Q: What does r2SCAN give for BaHfF6 (R-3m)?
A: The elastic tensor component C11 is 101 GPa, the elastic tensor component C12 is 46.2 GPa, the elastic tensor component C13 is 25.5 GPa, the elastic tensor component C33 is 107 GPa, the elastic tensor component C44 is 16.6 GPa and the elastic tensor component C14 is -2.7 GPa.